Calculations on rhombohedral C2 Cr1 Nb1 [R-3m] with rSCAN (remark: other calculations of this phase find no net moment) yield a magnetic moment per formula unit of 2.21 μB.